compound  symmetry  system  functional  remark  result
SrRh3Si2  Imma  -  DFT (r2SCAN)  -  interband ε2 at 0.5 eV 34; interband ε2 at 0.75 eV 19; interband ε2 at 1 eV 15; interband ε2 at 1.25 eV 21; interband ε2 at 1.5 eV 21; interband ε2 at 2 eV 15
monoclinic SrTi₂O₅  C2  -  DFT (r2SCAN)  signs depend on the cell's orientation  Pockels tensor component r41 -1.61 pm/V; Pockels tensor component r52 0.12 pm/V
CsHgRuCl6  P312  -  r2SCAN+rVV10  -  energy above the ground-state hull 62 meV per atom; cohesive energy per atom 2.94 eV per atom; crystallographic density Dx 3.74 g/cc; E_form (SOC) -1.150 eV per atom
tetragonal Ti₂Co₂Pd (100)  P4/mbm  13.5 Å film  DFT (r2SCAN)  -  average distance from each atom to its closest neighbor 2.453 angstrom; geometric slab thickness excluding atomic radii 12.02 angstrom; shortest interatomic distance d_min 2.322 angstrom